First-principles data

Task: estimate the r2SCAN meta-GGA result for SrCoCuGe2 (I-4m2).
Answer: stiffness coefficient c11 171 GPa, stiffness coefficient c12 26.4 GPa, stiffness coefficient c13 52.9 GPa, stiffness coefficient c33 102 GPa, stiffness coefficient c44 61.2 GPa and stiffness coefficient c66 45.5 GPa